| compound | symmetry | functional | remark | total spin moment [μB per formula unit] |
|---|---|---|---|---|
| orthorhombic PbTcO3 | Cmc21 | r2SCAN | - | 0.00 |
| rhombohedral CoMoF6 | R-3 | r2SCAN+U | - | 1.00 |
| orthorhombic CsMnZrF7 | Cmcm | r2SCAN+U | - | 0.00 |
| monoclinic Cu3V2MnO6 | C2/m | PBE+U | another spin order may be lower | 8.00 |
| hexagonal ZrMoC2 | P63/mmc | r2SCAN | - | 0.00 |
| monoclinic Cs2RbCa2VMo2O12 | Cc | r2SCAN | - | 0.00 |
| monoclinic iridium diphosphide | P21/c | r2SCAN+rVV10 | - | 0.00 |
| BaLaThCu2AuBi4 | Cc | r2SCAN | - | 0.00 |
| triclinic copper(II) hexafluorotitanate | P-1 | r2SCAN | other calculations of this phase find no net moment | 1.00 |
| tetragonal Cu4TiSe4 | P-42m | r2SCAN | - | 0.00 |
| tetragonal Ta4TiNbFe2 | P4/mmm | HSE06 | another spin order may be lower | 1.07 |
| hexagonal LuRh3Be2 | P6/mmm | r2SCAN | - | 0.00 |